r²SCAN predicts that In$_3$PAsSb (Pm) ((001)-plane biaxial strain: -2%) has a first-shell As bond distance (max.) of 2.660 Å and an out-of-plane strain normal to (001) of 1.196 %.